Cs3RbLi2P2 in Pm, +1.5% uniaxial strain along [100]
functional: DFT (r2SCAN)
minimum optical phonon frequency ω<sub>min</sub> at the Γ point (imaginary modes negative): 36.96 cm⁻¹
direction-averaged optical dielectric constant: 5.451
zero-frequency electronic refractive index (directional average): 2.335

Hf<sub>3</sub>MoRu<sub>2</sub> in P4/mmm
functional: DFT-PBEsol
minimum optical phonon frequency ω<sub>min</sub> at the Γ point (imaginary modes negative): 75.65 cm⁻¹
phonon-limited in-plane resistivity ρ<sub>ab</sub> at 300 K: 11.06 uOhm cm
ρ<sub>ph</sub>(300 K) along c: 16.25 uOhm cm
dimensionless electron–phonon coupling λ<sub>el</sub>-ph: 0.365
electron MFP at 300 K: 10.02 nm

BaPtNiAs<sub>2</sub> in I-4m2
functional: SevenNet-0 (machine-learned potential)
minimum optical phonon frequency ω<sub>min</sub> at the Γ point (imaginary modes negative): -27.33 cm⁻¹

CuInTe2 in I-42d
functional: hybrid DFT (HSE06)
minimum optical phonon frequency ω<sub>min</sub> at the Γ point (imaginary modes negative): 51.67 cm⁻¹

Li<sub>3</sub>YSc<sub>2</sub>S<sub>3</sub>Te<sub>3</sub> in P31m, biaxial ε<sub>∥</sub> = -0.8%, (10-10) plane
functional: hybrid DFT (HSE06)
minimum optical phonon frequency ω<sub>min</sub> at the Γ point (imaginary modes negative): 65.75 cm⁻¹

LaRu2B2 in I4/mmm
functional: PET-OMAD-S (machine-learned potential)
minimum optical phonon frequency ω<sub>min</sub> at the Γ point (imaginary modes negative): 65.35 cm⁻¹

delta-AuSn in P63/mmc
functional: HSE12
minimum optical phonon frequency ω<sub>min</sub> at the Γ point (imaginary modes negative): 52.78 cm⁻¹

Hf<sub>3</sub>NbRh<sub>2</sub> in P4/mmm
functional: PET-MAD-S 1.6 (machine-learned potential)
minimum optical phonon frequency ω<sub>min</sub> at the Γ point (imaginary modes negative): 62.93 cm⁻¹